Computed values

Formula	Space group	Method	Result
PdPb2	No. 140	HSE12s	conventional cell volume 281.2 Å³; number of formula units Z 4
CdHgSeS	No. 9	MACE-MPA-0+D3(BJ) (machine-learned potential)	conventional cell volume 438.6 Å³; number of atoms in the cell 16
ZrSe5	No. 63	vdW-DF3-opt2	conventional cell volume 622.6 Å³; number of formula units Z 4
Al4GeC2	No. 143	r2SCAN	conventional cell volume 888.3 Å³; number of atoms in the cell 63
HfSeHBr	No. 160	r²SCAN+D3(BJ)	conventional cell volume (hexagonal axes, Z = 3) 224.6 Å³
SnSb2Te3	No. 164	r²SCAN+rVV10	conventional cell volume (12 atoms) 382.4 Å³
CsYZnTe3	No. 63	r²SCAN+rVV10	conventional cell volume 853.7 Å³; number of formula units Z 4; volume per atom 35.57 Å³
ZrS3	P21/m	r²SCAN+D3(BJ)	conventional cell volume (Z = 2) 166.2 Å³
TaFe7Co24	No. 221	r2SCAN	conventional cell volume (32 atoms) 359.4 Å³
YInS3	No. 161	LDA	conventional cell volume (hexagonal axes, Z = 6) 683.2 Å³
Nb4Se7S	No. 156	r²SCAN+rVV10	conventional cell volume 261.7 Å³; number of formula units Z 1; volume per atom 21.81 Å³
CdAl4As4Se	R3m	HSE06	conventional cell volume (hexagonal axes) 717.9 Å³; number of formula units Z 3; volume per atom 23.93 Å³
CeAg2Ga	No. 225	HSE06	conventional cell volume (Z = 4) 346.1 Å³
Mg3SSe2	No. 156	r²SCAN+D3(BJ)-ATM	conventional cell volume 296.7 Å³; number of formula units Z 2
L21 ZrCu2In	-	PET-OMAD-S (machine-learned potential)	conventional cell volume 255.2 Å³; number of formula units Z 4; volume per atom 15.95 Å³
NdIrP	No. 109	MACE-MPA-0 (machine-learned potential)	conventional cell volume (Z = 4) 237.5 Å³
LaYPdZn	No. 38	HSE06	conventional cell volume (8 atoms) 201.3 Å³
A-type Y2O3	No. 164	PET-OMat-S (machine-learned potential)	conventional cell volume (5 atoms) 68.73 Å³
ScFe4Ru	No. 216	r2SCAN	conventional cell volume (24 atoms) 327.1 Å³
Ru2Al3	No. 139	MACE-MPA-0 (machine-learned potential)	conventional cell volume (Z = 2) 137.8 Å³; volume per atom 13.78 Å³
RbScNb2O6	No. 121	PBEsol	conventional cell volume 243.9 Å³; number of atoms in the cell 20
Y3Ge4Br	No. 59	r²SCAN+rVV10	conventional cell volume (16 atoms) 356.8 Å³
HfMo2N3	No. 187	SevenNet-l3i5 (machine-learned potential)	conventional cell volume (Z = 2) 127.8 Å³
Ti3MnCo4Sn3Sb	P-43m	r2SCAN	conventional cell volume (12 atoms) 203.5 Å³
Cu5AgSn2	No. 25	MACE-MPA-0 (machine-learned potential)	conventional cell volume 122.4 Å³; number of formula units Z 1
Ta6Al7	No. 166	EAM (force field)	conventional cell volume (hexagonal axes, 39 atoms) 682.7 Å³
IrCu	P-1	PBEsol	conventional cell volume (Z = 5) 135.6 Å³; volume per atom 13.56 Å³
ThPd	No. 62	SevenNet-0 (machine-learned potential)	conventional cell volume (8 atoms) 197.2 Å³
CdHg4S5	No. 82	r2SCAN	conventional cell volume 520.4 Å³; number of formula units Z 2
GaScN2	R3m	PBEsol	conventional cell volume (hexagonal axes, 12 atoms) 153.6 Å³
Bi4S	No. 166	r2SCAN	conventional cell volume (hexagonal axes, Z = 3) 451.1 Å³
CoPd2RuGe8	No. 5	r2SCAN	conventional cell volume (Z = 2) 387.1 Å³; volume per atom 16.13 Å³